compound	symmetry	theory	result
orthorhombic SrCaSn2O6	Pmc21	DFT-r2SCAN	Fröhlich coupling constant α for electrons 1.80; electron polaron binding energy 115 meV; polaron effective mass m*p (electron) 0.56 mₑ; αh 4.56; stabilisation energy of the hole polaron 304 meV; h⁺ polaron eff. mass 8.2 mₑ
Ca3ZnGe5O14	P321	DFT-r2SCAN	Fröhlich coupling constant α for electrons 2.59; electron polaron binding energy 138 meV; polaron effective mass m*p (electron) 0.67 mₑ; αh 11.1; ⟨ħω_LO⟩ 52 meV
BaGa2SiS6	P1	DFT-r2SCAN	Fröhlich coupling constant α for electrons 2.12; electron polaron binding energy 50 meV; polaron effective mass m*p (electron) 0.74 mₑ; ⟨ħω_LO⟩ 23 meV
orthorhombic Na2Si2S5	Cmcm	DFT-r2SCAN	Fröhlich coupling constant α for electrons 4.33; electron polaron binding energy 106 meV; ⟨ħω_LO⟩ 23 meV
perovskite PrGaO3	-	DFT-r2SCAN	Fröhlich coupling constant α for electrons 1.68; electron polaron binding energy 119 meV; polaron effective mass m*p (electron) 0.64 mₑ; αh 4.40; stabilisation energy of the hole polaron 326 meV; ⟨ħω_LO⟩ 69 meV
orthorhombic RbIO2F2	Pca21	DFT-r2SCAN	Fröhlich coupling constant α for electrons 6.36; αh 11.1; ⟨ħω_LO⟩ 32 meV
BaRuO5	R-3c	DFT-r2SCAN	Fröhlich coupling constant α for electrons 4.74; electron polaron binding energy 193 meV; αh 5.17; stabilisation energy of the hole polaron 217 meV; ⟨ħω_LO⟩ 38 meV
triclinic RbH3P2O6	P-1	DFT-r2SCAN	Fröhlich coupling constant α for electrons 8.21; ⟨ħω_LO⟩ 64 meV
SrYAgSeS2	Cmcm	DFT-r2SCAN	Fröhlich coupling constant α for electrons 2.52; electron polaron binding energy 68 meV; polaron effective mass m*p (electron) 1.5 mₑ; αh 2.49; stabilisation energy of the hole polaron 68 meV; h⁺ polaron eff. mass 1.5 mₑ
Mg4TeSe2S	P-4m2	r²SCAN+rVV10 and r²SCAN	Fröhlich coupling constant α for electrons 0.707; electron polaron binding energy 31 meV; polaron effective mass m*p (electron) 0.27 mₑ; ⟨ħω_LO⟩ 43 meV
monoclinic Ca2HfSnN4	P2/m	DFT-r2SCAN	Fröhlich coupling constant α for electrons 1.12; electron polaron binding energy 74 meV; polaron effective mass m*p (electron) 0.51 mₑ; αh 1.38; stabilisation energy of the hole polaron 93 meV; ⟨ħω_LO⟩ 66 meV
monoclinic ZrO2	P21/c	DFT-r2SCAN	Fröhlich coupling constant α for electrons 3.01; electron polaron binding energy 261 meV; polaron effective mass m*p (electron) 4.9 mₑ
MgHg2S3	Cmc21	r²SCAN+rVV10 and r²SCAN	Fröhlich coupling constant α for electrons 0.754; electron polaron binding energy 20 meV; polaron effective mass m*p (electron) 0.17 mₑ; αh 1.84; stabilisation energy of the hole polaron 51 meV; h⁺ polaron eff. mass 1.5 mₑ
cubic RhSbTe	P213	DFT-r2SCAN	Fröhlich coupling constant α for electrons 0.312; electron polaron binding energy 7.9 meV; αh 0.121; stabilisation energy of the hole polaron 3.1 meV
triclinic C4H6CdClN2O4P	P-1	r²SCAN+rVV10 and r²SCAN	Fröhlich coupling constant α for electrons 9.82; ⟨ħω_LO⟩ 46 meV
ErTaO4	P2/c	DFT-r2SCAN	Fröhlich coupling constant α for electrons 3.36; electron polaron binding energy 248 meV; polaron effective mass m*p (electron) 4.1 mₑ; αh 3.60; stabilisation energy of the hole polaron 267 meV; h⁺ polaron eff. mass 5.3 mₑ
orthorhombic BN	Fmm2	r²SCAN+rVV10 and r²SCAN	Fröhlich coupling constant α for electrons 0.437; electron polaron binding energy 78 meV; polaron effective mass m*p (electron) 0.52 mₑ; αh 0.566; stabilisation energy of the hole polaron 100 meV; h⁺ polaron eff. mass 1.0 mₑ
Mg2Al2Se3S2	P-3m1	r²SCAN+rVV10 and r²SCAN	Fröhlich coupling constant α for electrons 1.10; electron polaron binding energy 47 meV; polaron effective mass m*p (electron) 0.51 mₑ
tetragonal Ge3O4	P42/mbc	DFT-r2SCAN	Fröhlich coupling constant α for electrons 1.26; electron polaron binding energy 84 meV; polaron effective mass m*p (electron) 0.48 mₑ; ⟨ħω_LO⟩ 65 meV
AgCd2AlSe4	I-42m	r²SCAN+rVV10 and r²SCAN	Fröhlich coupling constant α for electrons 0.437; electron polaron binding energy 11 meV; polaron effective mass m*p (electron) 0.14 mₑ; αh 1.26; stabilisation energy of the hole polaron 32 meV; ⟨ħω_LO⟩ 26 meV
Ag2ScInS4	I-4	DFT-r2SCAN	Fröhlich coupling constant α for electrons 0.734; electron polaron binding energy 26 meV; polaron effective mass m*p (electron) 0.45 mₑ; αh 1.74; stabilisation energy of the hole polaron 62 meV; h⁺ polaron eff. mass 3.1 mₑ
orthorhombic Cd4OS3	Pmn21	DFT-r2SCAN	Fröhlich coupling constant α for electrons 0.533; electron polaron binding energy 22 meV; polaron effective mass m*p (electron) 0.16 mₑ; αh 1.43; stabilisation energy of the hole polaron 59 meV; ⟨ħω_LO⟩ 41 meV
orthorhombic BiScO4	Cmmm	DFT-r2SCAN	Fröhlich coupling constant α for electrons 0.942; electron polaron binding energy 66 meV; polaron effective mass m*p (electron) 0.31 mₑ; αh 2.39; stabilisation energy of the hole polaron 170 meV; h⁺ polaron eff. mass 2.8 mₑ
monoclinic Zr3O3N2	Cm	DFT-r2SCAN	Fröhlich coupling constant α for electrons 2.26; electron polaron binding energy 196 meV; αh 2.32; stabilisation energy of the hole polaron 203 meV; ⟨ħω_LO⟩ 85 meV
tetragonal Ag2ZnSnTe4	I-4	r²SCAN+rVV10 and r²SCAN	Fröhlich coupling constant α for electrons 0.092; electron polaron binding energy 1.8 meV; polaron effective mass m*p (electron) 0.064 mₑ; αh 0.179; stabilisation energy of the hole polaron 3.6 meV; ⟨ħω_LO⟩ 20 meV
rhombohedral InTe	R-3m	r²SCAN+rVV10 and r²SCAN	Fröhlich coupling constant α for electrons 0.321; electron polaron binding energy 6.5 meV; polaron effective mass m*p (electron) 0.27 mₑ; αh 0.385; stabilisation energy of the hole polaron 7.9 meV; h⁺ polaron eff. mass 0.21 mₑ
monoclinic CaSnV2O8	C2/m	DFT-r2SCAN	Fröhlich coupling constant α for electrons 4.36; electron polaron binding energy 298 meV; αh 3.77; stabilisation energy of the hole polaron 256 meV; h⁺ polaron eff. mass 6.2 mₑ; ⟨ħω_LO⟩ 65 meV
trigonal BaTiTeO6	P-31c	DFT-r2SCAN	Fröhlich coupling constant α for electrons 4.32; electron polaron binding energy 245 meV; ⟨ħω_LO⟩ 58 meV
γ′-GaSe	R-3m	r²SCAN+rVV10 and r²SCAN	Fröhlich coupling constant α for electrons 0.267; electron polaron binding energy 8.2 meV; polaron effective mass m*p (electron) 0.15 mₑ; αh 0.541; stabilisation energy of the hole polaron 17 meV; h⁺ polaron eff. mass 0.36 mₑ
Tl3SbS4	P-1	r²SCAN+rVV10 and r²SCAN	Fröhlich coupling constant α for electrons 1.53; electron polaron binding energy 28 meV; polaron effective mass m*p (electron) 0.47 mₑ; ⟨ħω_LO⟩ 18 meV
orthorhombic Ga5P3Se3	Pmm2	DFT-r2SCAN	Fröhlich coupling constant α for electrons 0.317; electron polaron binding energy 10 meV; polaron effective mass m*p (electron) 0.23 mₑ
trigonal CdZnSe2	P3m1	r²SCAN+rVV10 and r²SCAN	Fröhlich coupling constant α for electrons 0.380; electron polaron binding energy 11 meV; polaron effective mass m*p (electron) 0.12 mₑ; αh 0.975; stabilisation energy of the hole polaron 27 meV; h⁺ polaron eff. mass 1.1 mₑ